Sc2Mn3Al2B3 (C2/m) by DFT (r2SCAN) → volume of the conventional unit cell 531.2 Å³, number of formula units Z 4, volume per atom 13.28 Å³
Sc2O2Se (P-3m1) by SevenNet-l3i5 (machine-learned potential) → volume of the conventional unit cell 73.98 Å³, number of formula units Z 1, volume per atom 14.80 Å³
B3N2Sb (P-4m2) by DFT (r2SCAN) → volume of the conventional unit cell 114.6 Å³, number of formula units Z 2
Er3Co6Si2 (Im-3m) by DFT (PBE) → volume of the conventional unit cell (44 atoms) 652.1 Å³
KIr2Te2 (I4/mmm) by r2SCAN+rVV10 → volume of the conventional unit cell 227.6 Å³, number of formula units Z 2
Ni3Cr2O6 (C2/m) by r2SCAN+U → volume of the conventional unit cell (Z = 2) 214.3 Å³
NaSrFeF6 (P212121) by DFT (r2SCAN) → volume of the conventional unit cell 516.2 Å³, number of atoms in the cell 36, volume per atom 14.34 Å³
minrecordite CaZnC2O6 by DFT (r2SCAN) → volume of the conventional unit cell (hexagonal axes) 322.8 Å³, number of atoms in the cell 30